Calculated properties

Calculations on 35.1Ta2O5·37.3SiO2·14.2La2O3·13.4HfO2 glass with r²SCAN with HSE06's shift (remark: a learned potential made the glass) yield a computed Tauc-plot optical bandgap of 5.130 eV and an index of refraction at 633 nm of 1.932.

Calculations on Ge12Te70Se18 glass with r²SCAN with HSE06's shift (remark: a learned potential made the glass; this method failed a lab check: Tauc gap, between like materials) yield a computed Tauc-plot optical bandgap of 0.721 eV.

With r²SCAN with HSE06's shift, we obtain for amorphous Al44Ge29Si21B6 oxide (remark: a learned potential made the glass) a computed Tauc-plot optical bandgap of 5.117 eV and an index of refraction at 633 nm of 1.599.

With r²SCAN with HSE06's shift, we obtain for 50.8B2O3·18.6La2O3·30.5ZrO2 glass (remark: a learned potential made the glass) a computed Tauc-plot optical bandgap of 5.894 eV and an index of refraction at 633 nm of 1.818.

With r²SCAN with HSE06's shift, we obtain for amorphous Si78Ge12Al10 oxide (remark: a learned potential made the glass) a computed Tauc-plot optical bandgap of 5.455 eV and an index of refraction at 633 nm of 1.499.

With r²SCAN with HSE06's shift, we obtain for Si7P11Se82 glass (remark: a learned potential made the glass; this method failed a lab check: Tauc gap, between like materials) a computed Tauc-plot optical bandgap of 1.593 eV.

With r²SCAN with HSE06's shift, we obtain for Ge13Te38Se49 glass (remark: a learned potential made the glass; this method failed a lab check: Tauc gap, between like materials) a computed Tauc-plot optical bandgap of 0.934 eV.

Calculations on Y0.69Si0.18La0.13O1.06N0.353 glass with r²SCAN with HSE06's shift (remark: a learned potential made the glass) yield a computed Tauc-plot optical bandgap of 3.770 eV and an index of refraction at 633 nm of 2.102.

Calculations on amorphous Ta54Zr46 oxide with r²SCAN with HSE06's shift (remark: a learned potential made the glass) yield a computed Tauc-plot optical bandgap of 4.761 eV and an index of refraction at 633 nm of 2.185.

Calculations on amorphous Ge22Se40Te38 with r²SCAN with HSE06's shift (remark: a learned potential made the glass; this method failed a lab check: Tauc gap, between like materials) yield a computed Tauc-plot optical bandgap of 1.057 eV.

Calculations on Si0.75Al0.25O1.532N0.229 glass with r²SCAN with HSE06's shift (remark: a learned potential made the glass) yield a computed Tauc-plot optical bandgap of 6.030 eV and an index of refraction at 633 nm of 1.565.

Calculations on 37Ta2O5·42.5BaO·20.5ZrO2 glass with r²SCAN with HSE06's shift (remark: a learned potential made the glass) yield a computed Tauc-plot optical bandgap of 5.032 eV and an index of refraction at 633 nm of 1.985.

With r²SCAN with HSE06's shift, we obtain for Ge13Te22Se65 glass (remark: a learned potential made the glass; this method failed a lab check: Tauc gap, between like materials) a computed Tauc-plot optical bandgap of 1.224 eV.

With r²SCAN with HSE06's shift, we obtain for amorphous Si85Ge9Al6 oxide (remark: a learned potential made the glass) a computed Tauc-plot optical bandgap of 6.630 eV and an index of refraction at 633 nm of 1.483.

With r²SCAN with HSE06's shift, we obtain for amorphous Si60B32Al8 oxynitride with 50% N (remark: a learned potential made the glass) a computed Tauc-plot optical bandgap of 5.099 eV and an index of refraction at 633 nm of 1.736.

With r²SCAN with HSE06's shift, we obtain for 79.5ZrO2·12.7Al2O3·7.8Ta2O5 glass (remark: a learned potential made the glass) a computed Tauc-plot optical bandgap of 5.021 eV and an index of refraction at 633 nm of 2.131.